Task: estimate the PBE+D3 result for Ag2Se (Pn-3m, No. 224).
Answer: conventional cell volume (6 atoms) 181.0 Å³

Task: estimate the DFT-r2SCAN result for Cr3Ni2 (P4/mmm, No. 123) (remark: doubtful).
Answer: unit-cell volume (Z = 2) 124.5 Å³ and volume per atom 12.45 Å³